DFT results

Compound, Symmetry, Method, Remark, Result
Co2Si(001) [Pnma] on a Ca4Bi2O(001) [I4/mmm] substrate, -, r²SCAN+rVV10 with HSE06 band edges, this method failed a lab check: a barrier's change between two metals on one substrate, electron barrier 0.735 eV; hole barrier 0.188 eV
BaIn2Ge, Cmcm, r²SCAN, -, states at the Fermi level per eV per atom of its element (Ba 5d) 0.47; states at the Fermi level per eV per atom of its element (In 5s) 0.057; states at the Fermi level per eV per atom of its element (In 5p) 0.26; states at the Fermi level per eV per atom of its element (Ge 4s) 0.041; states at the Fermi level per eV per atom of its element (Ge 4p) 0.15
CsI4, "P21/c, no. 14", r²SCAN+rVV10, -, elastic constant (C46) -3.8 GPa
AlCd2AgS4, "I-42m, no. 121", r²SCAN, -, mean on site force constant (Ag) 41 N/m; mean on site force constant (Cd) 95 N/m; mean on site force constant (Al) 201 N/m; mean on site force constant (S) 140 N/m